Computed values

Q: What does AM05 give for triclinic RbLiSnBrCl₅ [No. 1]?
A: The conventional cell volume is 288.5 Å³ and the number of formula units Z is 1.

Q: What does OFR2 give for cubic V₃Zn [No. 223]?
A: The conventional cell volume is 106.4 Å³ and the number of atoms in the cell is 8.

Q: What does PBEsol give for rhombohedral RuMoN₂ [No. 166]?
A: The conventional cell volume (hexagonal axes) is 115.3 Å³, the number of atoms in the cell is 12 and the volume per atom is 9.609 Å³.

Task: estimate the r2SCANh result for tetragonal K₂LiScP₂ [No. 115].
Answer: conventional cell volume (Z = 1) 147.5 Å³

Q: What does optB88-vdW give for beta-iron monoboride?
A: The conventional cell volume is 63.76 Å³ and the number of formula units Z is 4.

Task: estimate the MACE-MPA-0 (machine-learned potential) result for hexagonal TaNbC₂ [No. 187].
Answer: conventional cell volume 46.88 Å³ and number of formula units Z 1

Q: What does PBEsol give for tetragonal ordered Cd₀.₅Zn₀.₅Se [No. 115]?
A: The conventional cell volume (4 atoms) is 100.6 Å³ and the volume per atom is 25.15 Å³.

Q: What does PBEsol give for V4MoMn5 [P4/mmm]?
A: The conventional cell volume (10 atoms) is 117.1 Å³.

Q: What does MACE-MPA-0 (machine-learned potential) give for LiZn2AlO4 [I-42m]?
A: The conventional cell volume (16 atoms) is 183.2 Å³.

Task: estimate the SevenNet-0 (machine-learned potential) result for tetragonal Ti₂Cu₂WRu₃ [No. 99].
Answer: conventional cell volume 114.8 Å³ and number of atoms in the cell 8

Task: estimate the LDA result for trigonal ScGe₂SbTe₅ [No. 156].
Answer: conventional cell volume 250.2 Å³ and number of atoms in the cell 9

Q: What does r2SCAN give for tetragonal CaNi₂Ge₂ [No. 139]?
A: The conventional cell volume is 163.5 Å³ and the number of atoms in the cell is 10.